DFT results

- Cd$_{2}$SnGeN$_{4}$ (space group I-4): r2SCAN cell volume V 228.6 Å³, number of formula units Z 2
- WMoRu$_{3}$Ir$_{3}$ (space group Amm2): TM unit-cell volume (Z = 2) 226.3 Å³
- RhCu$_{7}$Al$_{6}$ (space group P3m1): r2SCAN conventional cell volume 186.2 Å³, number of formula units Z 1, volume per atom 13.30 Å³
- BaAu2Sn (space group R-3m): r2SCAN cell volume V (hexagonal axes, 12 atoms) 335.3 Å³
- Ag$_{2}$HgGeS$_{3}$Se (space group Cm): HSE06 unit cell volume 386.0 Å³, number of formula units Z 2
- corundum-type vanadium trioxide: r2SCAN conventional cell volume (hexagonal axes, 30 atoms) 301.7 Å³
- Y$_{2}$SbSe (space group C2/m): r2SCAN unit cell volume (8 atoms) 215.1 Å³, volume per atom 26.89 Å³
- GaBPAs (space group R3m): PBEsol cell volume V (hexagonal axes, Z = 3) 201.0 Å³, volume per atom 16.75 Å³